Calculations on n-type conduction in Ag(XeF$_2$)$_2$(PF$_6$) (space group I4/mcm) with r²SCAN with spin–orbit coupling yield a S at carrier concentration 1e+18 cm⁻³ and T = 300 K of -588 μV/K, a S at carrier concentration 1e+19 cm⁻³ and T = 300 K of -391 μV/K, a S at carrier concentration 1e+20 cm⁻³ and T = 300 K of -206 μV/K and a S at carrier concentration 1e+21 cm⁻³ and T = 300 K of -83 μV/K.
Calculations on Sr$_2$Rh$_4$IrSn$_3$ (space group P$\bar{4}$m2) with r²SCAN yield a Sn 5p PDOS per atom integrated over occupied states of 2.8 and a DOS-weighted average of E − E$_F$ over occupied Sn 5p states of -3.04 eV.
With r²SCAN, we obtain for MnFe$_3$Ga$_2$ (space group C2/c) a nearest-neighbour Fe–Fe distance of 2.42 Å, a Fe–Ga nearest-neighbor distance of 2.48 Å and a Mn–Fe nearest-neighbor distance of 2.53 Å.
With r²SCAN, we obtain for the 193Ir Mössbauer spectrum of Hf$_3$RhIr$_2$Al$_3$ (space group P$\bar{6}$2m) an iridium isomer shift referenced to metallic iridium of 1.82 mm/s.